| Crystal | Space group | Method | Volume of the unit cell (Z = 2) [Å³] | Volume per atom [Å³] |
|---|---|---|---|---|
| DyCoSn<sub>2</sub> | P-1 | r2SCAN | 175.3 | 21.91 |